DFT results

r2SCAN with HSE06 band edges gives a substitutional Mg impurity at the Hf site (MgHf) in m-hafnia (growth conditions giving the lowest defect formation energy) (remark: further charges may be stable) a formation energy with Fermi level in mid gap of 0.05 eV.
DFT (LDA) predicts that the neutral Li vacancy (VLi) in Na<sub>2</sub>LiIrCl<sub>6</sub> (space group R3) (relative to the pure elements, supercell of 40 atoms) (remark: doubtful: it includes the strain energy of another functional's geometry) has a formation energy of 3.6 eV.
r2SCAN+rVV10 predicts that tetragonal Fr2PdI2Cl4 (space group I4/mmm, No. 139) has a nearest neighbours (Pd–Cl) of 2.32 Å, a nearest neighbours (I–I) of 2.83 Å and a nearest neighbours (Fr–Cl) of 3.69 Å.
r2SCAN+rVV10 gives GaSnO<sub>2</sub>Cl (space group P2<sub>1</sub>/m) a hole density of states mass of 2.5 m_e, an effective density of valence states at 300 K of 1e+20 per cm³ and a distance to the next valence band of 0.88 eV.
r2SCAN+rVV10 gives B2 TmZn a bulk modulus of 75 GPa. Experiment gives TmZn (Pm-3m) a bulk modulus of 70.7 GPa (300 K).
r2SCAN+rVV10 gives P41212 TeO2(100) on Fm-3m MgSe(100) a work of separation of 0.363 J/m², a shortest distance across of 1.97 Å and an interface dipole of -0.869 eV.
DFT-r2SCAN gives the (100) surface of TiFe2Al5 (space group I4/mmm) (9.8 Å film) a density of states within about 0.2 eV of the Fermi level of 0.435 states/eV per atom, a spin polarisation near the Fermi level of -24.04 % and a largest spin moment on one atom of 2.672 μB.
DFT-HSE06 predicts that ZrTi3B2 (space group P-1) has a density of states within about 0.4 eV of the Fermi level of 0.434 states/eV per atom.
DFT-r2SCAN predicts that Li<sub>2</sub>BiSbSe<sub>4</sub> (space group P2/m) has a lowest optical phonon at the zone centre (negative if imaginary) of -45.98 cm⁻¹.
DFT-r2SCAN gives TiSi2-type titanium digermanide an absorption of a small sphere in water (400 to 700 nm) of 9.8 μm²/μm³ and an absorption of a small sphere in water (700 to 1350 nm) of 4.9 μm²/μm³.
DFT-r2SCAN gives Ba<sub>2</sub>MgSbO<sub>6</sub> (space group Fm-3m) a lattice constant a of 8.194 Å, a density of 6.239 g/cm³ and a mean distance to the nearest neighbour of 2.183 Å.
DFT-HSE06 gives the FrLiZnPo<sub>2</sub> (100) surface (space group I-4m2) (9.1 Å slab) a calculated smallest direct gap of 1.548 eV.
DFT-r2SCAN predicts that Pd<sub>8</sub>Pt<sub>2</sub>Sn (space group C2/m) has a permittivity at 633 nm (ε1) of -15 and a permittivity at 633 nm (ε2) of 19.
DD-RSH-CAM gives Mo at an interstitial site (Mo<sub>i</sub>) in gallium arsenide an emission width at 300 K (hole capture at charge 0) of 0.24 eV.
DFT-HSE06 predicts that CuSe<sub>2</sub>Br (space group P2<sub>1</sub>/c) has a calculated least direct gap of 1.69 eV and a calculated band gap with spin-orbit coupling of 1.61 eV.
DFT-r2SCAN gives Ti<sub>2</sub>Au<sub>3</sub> (space group P4/nmm) a lowest optical phonon at the zone centre (negative if imaginary) of 49.66 cm⁻¹.
DFT-r2SCAN predicts that SrGeSeO<sub>6</sub> (space group P312) (calculated at 300 K) has a median speed (heat carriers along the best direction) of 2.7 km/s and a median lifetime (heat carriers along the best direction) of 11 ps.
r2SCAN+rVV10 gives TiN(100) grown on LaN(100) (remark: this method failed a lab check: work of separation) a work of separation of 1.05 J/m².
HSEsol gives YAB (YAB) (space group R32) a bulk modulus of 212 GPa.
r2SCAN+U predicts that La<sub>2</sub>ZnVO<sub>6</sub> (space group P2<sub>1</sub>/c) has an electrons per atom (filled shells, V 3d) of 2.9, a band centre from the valence band top (filled shells, V 3d) of -3.53 eV, an electrons per atom (filled shells, O 2p) of 4.9 and a band centre from the valence band top (filled shells, O 2p) of -3.42 eV.
r2SCAN+rVV10 predicts that Sr4SnTe5 (space group I4) has a field gradient Vzz (Sr) of 0.61 ×10²¹ V/m², a field gradient's asymmetry (Sr) of 0.56, a quadrupole coupling size (Sr) of 4.50 MHz, a highest NQR line (Sr) of 0.731 MHz, a field gradient Vzz (Sn) of -7.10 ×10²¹ V/m² and a field gradient's asymmetry (Sn) of 0.00.
the Boltzmann equation for a metal (r2SCAN, scaled by Ziman's formula, with PBEsol's spin-orbit correction) predicts that Ac<sub>3</sub>Cu<sub>2</sub>Si<sub>4</sub> (space group C2/m) has a phonon-limited resistivity at 77 K by Ziman's formula in r2SCAN, with any correction for spin-orbit coupling of 8.01 μΩ cm.
DFT-r2SCAN gives copper aluminum ditelluride (space group Fdd2) a calculated band gap of 1.7 eV. Experiment gives CuAlTe2 (chalcopyrite, I-42d) a band gap of 2.06 eV (300 K).
Boltzmann equation in r2SCAN+U predicts that MgNiO2 (space group I41/amd) (temperature: 300) has a mean width of the phonons, as a share of their frequency, at 300 K by the Boltzmann equation in r2SCAN+U of 1.02 % and a share of the lattice thermal conductivity that is tunnelling between modes at 300 K by the Boltzmann equation in r2SCAN+U of 1.27 %.
r2SCAN+rVV10 gives La<sub>6</sub>P<sub>5</sub>F (space group C2/m) a formation energy of -2.0 eV/atom.
DFT-r2SCAN gives Gd<sub>3</sub>NbO<sub>7</sub> (space group C222<sub>1</sub>) (at a pressure of 10 GPa) a magnetic moment of 1.9 μB/atom.
HSE06+D3 predicts that GaSnS3 (space group P-3m1) has a volume of 21 Å³/atom.
r2SCAN+rVV10 and r2SCAN gives MgGaAlTe<sub>2</sub>Se<sub>2</sub> (space group C2) (remark: signs depend on the cell's orientation) a piezoelectric strain coefficient (d14) of 0.2 pC/N, a piezoelectric strain coefficient (d16) of 4.0 pC/N, a piezoelectric strain coefficient (d21) of 3.8 pC/N, a piezoelectric strain coefficient (d22) of -1.8 pC/N, a piezoelectric strain coefficient (d23) of -2.3 pC/N and a piezoelectric strain coefficient (d25) of 2.2 pC/N.
DFT-r2SCAN predicts that NaInBiSb<sub>3</sub> (space group Pnma) (temperature: 300) has a lattice thermal conductivity in its best direction at 300 K by the Boltzmann equation in r2SCAN of 1.31 W/(m K), a mean lattice thermal conductivity with one isotope of each element at 300 K by the Boltzmann equation in r2SCAN of 0.66 W/(m K), a share of the heat-carrying phonons' scattering that is by four-phonon collisions at 300 K by the Boltzmann equation in r2SCAN of 22.1 %, a free path beyond which half of the heat is carried at 300 K by the Boltzmann equation in r2SCAN of 11.4 nm, a lattice thermal conductivity along a at 300 K by the Boltzmann equation in r2SCAN of 0.32 W/(m K) and a lattice thermal conductivity along b at 300 K by the Boltzmann equation in r2SCAN of 1.31 W/(m K).
DFT-r2SCAN gives ScHf2Co3 (space group P-3m1) a calculated band gap of 0.0 eV.
r2SCAN+rVV10 gives C4H10ClNO3 (space group P21) a quadrupole coupling size (Cl) of 2.21 MHz and a highest NQR line (Cl) of 1.12 MHz.
DFT-PBEsol predicts that CaLaZnSbO<sub>6</sub> (space group Cm) has a lowest optical phonon at the zone centre (negative if imaginary) of 73.56 cm⁻¹, a mean electronic relative permittivity of 4.689 and a long-wavelength refractive index (mean over directions) of 2.165.